According to DFT (r2SCAN), B20 AlPt has a nearest neighbours (Pt–Al) of 2.60 Å.
According to r2SCAN+U, CrScNd2O6 in P21/c has a nearest neighbours (Cr–O) of 1.99 Å, a nearest neighbours (Sc–O) of 2.08 Å and a nearest neighbours (Nd–O) of 2.36 Å.